cubic Ti<sub>4</sub>Os<sub>3</sub>Be(321) surface (Im-3m, cubic)
functional: r2SCAN
surface energy: 3.1 J/m²

orthorhombic Cs<sub>2</sub>Al<sub>2</sub>O(OH)<sub>6</sub> (Aea2, orthorhombic)
functional: r2SCAN shifted to the HSE06 gap
index of refraction for a-polarized light (589 nm): 1.57
refractive index for 589 nm light polarised parallel to the b-axis: 1.57
RI at 589 nm (along c): 1.56

InAlPSb (Pmc21)
functional: PBEsol
formation energy per atom: -0.2 eV per atom

orthorhombic Ag<sub>2</sub>BiAlS<sub>4</sub> (Pmn2<sub>1</sub>, orthorhombic)
functional: r2SCAN
frequency of the strongest IR mode: 437 cm-1
intensity of the strongest IR band: 1076 km/mol
sum of IR intensities: 3335 km/mol
largest ω<sub>LO</sub> among the polar modes: 482 cm-1

Tl2CuBr4 (P4/mmm)
functional: r2SCAN+rVV10
total magnetic moment per atom: 0.0 μB/atom

trigonal RbZnInCl<sub>6</sub> (P312, trigonal)
functional: r2SCAN
second-order elastic constant C<sub>13</sub>: 13.45 GPa
second-order elastic constant C<sub>33</sub>: 19.92 GPa
second-order elastic constant C<sub>44</sub>: 7.98 GPa
Poisson's ratio (Voigt–Reuss–Hill average): 0.320
longitudinal sound velocity v<sub>l</sub> (polycrystalline): 3.240 km/s
transverse acoustic velocity v<sub>T</sub> in polycrystalline form: 1.669 km/s

trigonal PdCuSb<sub>2</sub> (P-3m1, trigonal)
functional: LDA
formation energy per atom: -0.2 eV per atom

CoIrCuGe (F-43m)
functional: r2SCAN
unscreened free-carrier plasma energy ħω_p: 4.90 eV
lowest-energy plasmon: 20.58 eV
plasmonic figure of merit −ε′/ε″ at 633 nm: 0.21
solar absorptance of an opaque sample: 38 %
daylight transmission at 10 nm thickness: 28 %
interband ε<sub>2</sub> averaged over 800–2500 nm: 45

monoclinic Cs<sub>3</sub>Rb<sub>5</sub>Se<sub>4</sub> (Pm, monoclinic), lattice parameters set to Cs<sub>3</sub>Rb<sub>5</sub>Te<sub>4</sub> values
functional: HSE06
lowest optical phonon frequency at Γ (imaginary shown as negative): 16.53 cm-1

monoclinic TlCuPaS<sub>4</sub> (P2<sub>1</sub>/m, monoclinic)
functional: r2SCAN
DOS(E<sub>F</sub>): 0.12 per eV per atom

tetragonal Mg<sub>5</sub>Rh<sub>4</sub>In (P4/mmm, tetragonal)
functional: r2SCAN
DOS(E<sub>F</sub>): 0.41 per eV per atom

rhombohedral Nb<sub>2</sub>V<sub>3</sub>Fe (R-3m, rhombohedral)
functional: SevenNet-l3i5 (machine-learned potential)
lowest optical phonon frequency at Γ (imaginary shown as negative): 98.89 cm-1

monoclinic PdSe<sub>2</sub>O<sub>5</sub> (C2/c, monoclinic), O<sub>i</sub> center
functional: r2SCAN+rVV10 with HSE06 band edges
unpaired-spin count for q = -1: 1
unpaired-spin count for q = -2: 0.00

Be3Ti4N6 (R3m)
functional: r2SCAN
total magnetic moment per atom: 0.0 μB/atom

Sr2ZnNbO6 (R-3)
functional: r2SCAN
Zn atomic magnetic moment μ(Zn): 0.15 μB
O atomic magnetic moment μ(O): 0.14 μB

tetragonal MnInTaO<sub>6</sub> (P4<sub>2</sub>nm, tetragonal)
functional: r2SCAN+U and HSE06
frequency of the strongest IR mode: 434 cm-1
intensity of the strongest IR band: 2732 km/mol
sum of IR intensities: 12481 km/mol
largest ω<sub>LO</sub> among the polar modes: 809 cm-1

TlHgGaF6 (P312), F vacancy, in the growth that favours it most
functional: r2SCAN with HSE06 band edges
remark: further charges may be stable
formation energy with the Fermi level at midgap: 1.23 eV

monoclinic Yb<sub>2</sub>OS<sub>2</sub> (P2<sub>1</sub>/c, monoclinic)
functional: HSE06
maximum absolute local magnetic moment on Yb (atomic-sphere integration): 0.98 μB

a-B<sub>29</sub>N<sub>25</sub>H<sub>23</sub>Si<sub>23</sub> (1.845 g/cc)
functional: r2SCAN+rVV10
remark: a learned potential made the glass
κ<sub>min</sub> (Cahill-Pohl, 300 K): 1.3 W/(m K)
Cahill–Pohl κ<sub>min</sub> in the high-temperature limit: 1.7 W/(m K)
speed of sound (longitudinal): 7.39 km/s
transverse speed of sound: 4.19 km/s

hexagonal Cu<sub>3</sub>BrCl<sub>3</sub> (P6<sub>3</sub>/m, hexagonal)
functional: r2SCAN+U+rVV10
total magnetic moment per atom: 0.0 μB/atom

monoclinic K<sub>2</sub>CePuO<sub>4</sub> (P2/m, monoclinic)
functional: r2SCAN+U shifted to the HSE06 gap
RI at 589 nm (close to the ab-plane normal): 1.90
589 nm refractive index along an indicatrix axis inclined at 5° to a: 2.16
refractive index for 589 nm light polarised parallel to the b-axis: 2.20

cubic HfRhPdSn (F-43m, cubic), lattice parameters set to HfRhNiSn values
functional: LDA
lowest optical phonon frequency at Γ (imaginary shown as negative): 97.45 cm-1

rhombohedral CoCO<sub>3</sub> (R-3c, rhombohedral), at T = 300 K
functional: r2SCAN+U
κ<sub>L</sub> along a: 10 W/(m K)
lattice thermal conductivity along the b axis: 10 W/(m K)
phonon thermal conductivity parallel to c: 11 W/(m K)

orthorhombic ZrTiSi (Ima2, orthorhombic)
functional: PBEsol
formation energy per atom: -0.7 eV per atom

tetragonal Mg<sub>4</sub>YAu<sub>5</sub> (P4/mmm, tetragonal), Cd<sub>Mg</sub> center (next to 8 Au and 6 Mg), 1 out of 16
functional: r2SCAN+SOC
mean density of states in a window of roughly ±0.4 eV centred on E<sub>F</sub>: 0.345 states/eV per atom

cubic Zr<sub>3</sub>Pd<sub>3</sub>Sb<sub>4</sub> (I-43d, cubic), at T = 600 K
functional: r2SCAN
κ<sub>lat</sub>: 1.1 W/(m K)
lattice thermal conductivity without isotope scattering: 1.1 W/(m K)
lattice thermal conductivity including grain-boundary scattering (100 nm grains): 0.92 W/(m K)
thermal diffusivity of the lattice: 0.56 mm²/s
C<sub>V</sub>/V: 1.96 MJ/(m³ K)
specific-heat-weighted anharmonic phonon linewidth in percent of frequency: 2.5

AgAlSiSe4 (I-4)
functional: PBEsol+SOC
CBM effective mass: 0.19 m₀

orthorhombic Mo<sub>2</sub>Re<sub>2</sub>H<sub>3</sub> (Pbam, orthorhombic)
functional: r2SCAN
average volume per atom: 9 Å^3/atom

honeycomb Na<sub>2</sub>IrO<sub>3</sub>
functional: HSE06
remark: the highest of several in any direction
zone-center LO phonon frequency: 623 cm-1

Y<sub>3</sub>Fe<sub>5</sub>O<sub>12</sub> garnet
functional: r2SCAN+U
modulus of rigidity: 76.5 GPa
Young's modulus (Y): 199 GPa
Poisson's ratio (μ): 0.30
density: 5.15 g/cm3
bulk modulus B: 165 GPa
universal anisotropic index: 0.00
measured: shear modulus 78.1 GPa (garnet, 296 K, Hill average of single-crystal stiffnesses), Young's modulus 200 GPa (microwave ferrite substrate), Poisson's ratio 0.292 (garnet, 296 K, Hill average of single-crystal stiffnesses), density 5.17 g/cm³ (cubic, single crystal, 298 K), bulk modulus 161.5 GPa (garnet, single crystal, 296 K, from single-crystal stiffnesses)

rhombohedral SnMo<sub>3</sub>Se<sub>8</sub> (R-3, rhombohedral)
functional: MACE-MPA-0 (machine-learned potential)
remark: without LO-TO splitting
top zone-centre optical mode: 195 cm-1

Nb(110)/BeO(10−10) (wurtzite type) interface
functional: r2SCAN+rVV10
remark: this method failed a lab check: a work of adhesion's change between two substrates
W<sub>sep</sub>: 1.04 J/m²
adhesion work (no more than twice the surface energy of the metal): 1.04 J/m²
Young contact angle θ<sub>Y</sub>: 126 °